{"compound": "La2TcO5", "space_group": "C2/c", "method": "r²SCAN", "unit cell volume [Å³]": 465.9, "number of atoms in the cell": 32}
{"compound": "LiYAlSi2", "space_group": "Imm2", "method": "PET-OMat-S (machine-learned potential)", "unit cell volume (10 atoms) [Å³]": 191.9}
{"compound": "titanium niobium molybdenum carbide (TiNb3Mo2C3)", "space_group": "#156", "method": "PET-OMat-S (machine-learned potential)", "unit cell volume [Å³]": 121.5, "number of atoms in the cell": 9, "volume per atom [Å³]": 13.50}
{"compound": "potassium lead fluoride (KPbF3)", "space_group": "#59", "method": "GGA-PBEsol", "unit cell volume (10 atoms) [Å³]": 209.7}
{"compound": "Tb2(CN2)NBr", "space_group": "Cmmm", "method": "r²SCAN", "unit cell volume (28 atoms) [Å³]": 454.7}
{"compound": "AlNF", "space_group": "C2/m", "method": "rVV10", "remark": "doubtful", "unit cell volume [Å³]": 260.0, "number of atoms in the cell": 12}
{"compound": "lithium magnesium platinum arsenide (LiMgPtAs)", "space_group": "#216", "method": "r²SCAN", "unit cell volume (Z = 4) [Å³]": 244.0}
{"compound": "Br2 Ga1 I1", "space_group": "#2", "method": "PET-MAD-S 1.6+D3(BJ) (machine-learned potential)", "unit cell volume (Z = 2) [Å³]": 280.2, "volume per atom [Å³]": 35.03}
{"compound": "Ba1 Cd1 La1 Nb1 O6", "space_group": "#1", "method": "r²SCAN", "unit cell volume [Å³]": 144.2, "number of formula units Z": 1, "volume per atom [Å³]": 14.42}
{"compound": "intermetallic K2AgBi", "space_group": "#63", "method": "GGA-PBE", "unit cell volume (16 atoms) [Å³]": 593.4}
{"compound": "intermetallic LaCuAl6", "space_group": "#123", "method": "r²SCAN", "unit cell volume [Å³]": 153.0, "number of atoms in the cell": 8}
{"compound": "AuAs4", "space_group": "P21/c", "method": "r²SCAN", "unit cell volume [Å³]": 225.9, "number of formula units Z": 2}
{"compound": "gallium titanium oxide (Ga5TiO4)", "space_group": "#14", "method": "r²SCAN", "unit cell volume (40 atoms) [Å³]": 586.0}
{"compound": "intermetallic Mo6Cu7", "space_group": "#166", "method": "MACE-MPA-0 (machine-learned potential)", "unit cell volume (hexagonal axes, 39 atoms) [Å³]": 525.1}
{"compound": "As1 Ir1 Te1", "space_group": "#14", "method": "r²SCAN", "unit cell volume [Å³]": 248.1, "number of atoms in the cell": 12}
{"compound": "Y2ScInN4", "space_group": "P2/c", "method": "r²SCAN", "unit cell volume [Å³]": 213.1, "number of formula units Z": 2, "volume per atom [Å³]": 13.32}